DFT results

BiPdTe (P3m1) / vdW-DF-cx / density: 9.72 g/cm³ / energy above competing phases: 46 meV/atom / states at Fermi level: 0.50 per eV per atom; vs expt.: BiPdTe (michenerite, P213): density 10 g/cm³
BaFeTe3 (Cmce) / DFT-r2SCAN / density: 5.35 g/cm³ / energy above competing phases: 119 meV/atom / cohesive energy: 3.50 eV/atom / states at Fermi level: 0.21 per eV per atom
Ba2CuN3Zr (Cmme) / DFT-r2SCAN / density: 5.30 g/cm³ / energy above competing phases: 132 meV/atom / cohesive energy: 4.96 eV/atom
Ba3MgO4 (Cmmm) / DFT-r2SCAN / density: 5.536 g/cm³ / mean distance to the nearest neighbour: 2.396 Å / lattice constant a: 7.474 Å / lattice constant b: 10.34 Å / lattice constant c: 3.886 Å / mean distance from the Mg site to its 6 nearest neighbours: 2.517 Å
SeTa (R-3m) / r²SCAN+rVV10 / density: 10.27 g/cm³ / energy above competing phases: 62 meV/atom / cohesive energy: 6.21 eV/atom / states at Fermi level: 0.34 per eV per atom
amorphous Nb0.33Al0.29Ti0.2Ge0.18O2.02 / r²SCAN+rVV10 (remark: a learned potential made the glass) / density: 4.09 g/cm³
Lu12MoO28Ta3 (P1) / DFT-r2SCAN / density: 9.47 g/cm³ / energy above competing phases: 22 meV/atom / cohesive energy: 7.23 eV/atom
CaO6PbTi2 (Amm2) / DFT-r2SCAN / density: 5.72 g/cm³ / energy above competing phases: 13 meV/atom / cohesive energy: 6.11 eV/atom
As2H3Li3 (Pm) / DFT-r2SCAN / density: 2.251 g/cm³ / mean distance to the nearest neighbour: 1.866 Å / lattice constant a: 4.833 Å / lattice constant b: 4.464 Å / lattice constant c: 5.940 Å / β of the conventional cell: 91.61 °
GeSiS3 (P21/c) / r²SCAN+rVV10 / density: 2.82 g/cm³ / energy above competing phases: 26 meV/atom / cohesive energy: 4.17 eV/atom
In2OSc6 (Fm-3m) / DFT-r2SCAN / density: 4.736 g/cm³ / mean distance to the nearest neighbour: 2.428 Å / lattice constant a: 8.974 Å / mean distance from the In site to its 12 nearest neighbours: 3.173 Å
Sr2YN2 (Pmmn) / DFT-r2SCAN / density: 4.26 g/cm³ / energy above competing phases: 106 meV/atom / cohesive energy: 4.55 eV/atom / states at Fermi level: 0.16 per eV per atom
amorphous Ti0.6Al0.16Te0.24O1.92 / r²SCAN+rVV10 (remark: a learned potential made the glass) / density: 4.195 g/cm³ / Young's modulus: 87.530 GPa / mean coordination of the cations: 5.043 / mean bond length: 1.917 Å / formation energy: -2.738 eV/atom
FeNiP (P-62m) / DFT-r2SCAN / density: 7.16 g/cm³ / energy above competing phases: 12 meV/atom / cohesive energy: 4.66 eV/atom / states at Fermi level: 0.42 per eV per atom
BiSe2Sr (P4/mmm) / r²SCAN+rVV10 / density: 6.41 g/cm³ / cohesive energy: 3.72 eV/atom / states at Fermi level: 0.403 per eV per atom
AsCuS2 (Pnma) / r²SCAN+rVV10 / density: 4.45 g/cm³ / energy above competing phases: 46 meV/atom / cohesive energy: 3.56 eV/atom
Ag3Pt2Ti3 (R-3m), 1/1 superlattice / DFT-r2SCAN / density: 10.95 g/cm³ / mean distance to the nearest neighbour: 2.840 Å / lattice constant a: 5.680 Å / lattice constant c: 13.97 Å / mean distance from Ti to its 12 nearest neighbours: 2.844 Å / mean distance from Ag to its 12 nearest neighbours: 2.844 Å
Ti4N4At3Br (Fmm2) / r²SCAN+D3(BJ) / density: 6.271 g/cm³ / mean distance to the nearest neighbour: 2.280 Å / lattice constant a: 7.017 Å / lattice constant b: 7.878 Å / lattice constant c: 18.34 Å / mean distance from the Ti site to its 4 nearest neighbours: 2.013 Å
Zr11VO24 (P1) / r²SCAN+U / density: 5.67 g/cm³ / energy above competing phases: 21 meV/atom
amorphous Cu0.43Al0.28Ta0.2Zr0.09 / DFT-r2SCAN (remark: a learned potential made the glass) / density: 8.749 g/cm³ / mean coordination: 12.117 / mean bond length: 2.763 Å / formation energy: -0.107 eV/atom
quartz-type AlAsO4 / DFT-r2SCAN / density: 3.34 g/cm³ / energy above competing phases: -91 meV/atom / cohesive energy: 5.15 eV/atom; vs expt.: density 3.25 g/cm³ (trigonal, 298 K)
rocksalt PbSe / DFT-r2SCAN / density: 8.06 g/cm³ / energy above competing phases: -370 meV/atom / cohesive energy: 3.35 eV/atom; vs expt.: density 8.15 g/cm³ (300 K), cohesive energy 523 kJ/mol (heats of formation)
amorphous Zn58Sn31Mg11 oxide / r²SCAN+rVV10 (remark: a learned potential made the glass) / density: 5.81 g/cm³
Li2TbTe4Y (P2/m) / r²SCAN+rVV10 / density: 5.62 g/cm³ / energy above competing phases: 35 meV/atom
IrO8Ru3 (R-3) / DFT-r2SCAN / density: 9.033 g/cm³ / mean distance to the nearest neighbour: 1.981 Å / lattice constant a: 6.871 Å / lattice constant c: 8.409 Å / mean distance from Ru to its 6 nearest neighbours: 1.984 Å / mean distance from Ir to its 6 nearest neighbours: 2.002 Å
FO3TbTi (C2/m) / HSEsol / density: 5.67 g/cm³ / energy above competing phases: 43 meV/atom
CsMgAuSe2 (Cmme) / DFT-r2SCAN / density: 5.626 g/cm³ / mean distance to the nearest neighbour: 2.725 Å / lattice constant a: 6.587 Å / lattice constant b: 14.60 Å / lattice constant c: 6.285 Å / mean distance from Se to its 3 nearest neighbours: 2.554 Å
AgIn4Ta5 (P4/mmm) / DFT-r2SCAN / density: 12.90 g/cm³ / mean distance to the nearest neighbour: 2.919 Å / lattice constant a: 2.919 Å / lattice constant c: 22.24 Å / mean distance from the Ta site to its 12 nearest neighbours: 2.996 Å
BBeTa (P-6m2) / DFT-r2SCAN / density: 11.26 g/cm³ / energy above competing phases: -82 meV/atom / cohesive energy: 6.71 eV/atom / states at Fermi level: 0.06 per eV per atom
amorphous In0.41Si0.24Sn0.23Mg0.12O1.68 / r²SCAN+rVV10 (remark: a learned potential made the glass) / density: 5.365 g/cm³ / Young's modulus: 93.834 GPa / mean coordination of the cations: 5.218 / mean bond length: 2.017 Å / formation energy: -2.190 eV/atom
amorphous In0.5Zn0.22Sn0.2Ga0.08O1.49 / r²SCAN+rVV10 (remark: a learned potential made the glass) / density: 6.467 g/cm³ / Young's modulus: 108.601 GPa / mean coordination of the cations: 5.303 / mean bond length: 2.091 Å / formation energy: -1.756 eV/atom
CeIr2 (Fd-3m) / DFT-r2SCAN / density: 15.97 g/cm³ / energy above competing phases: -96 meV/atom / cohesive energy: 6.90 eV/atom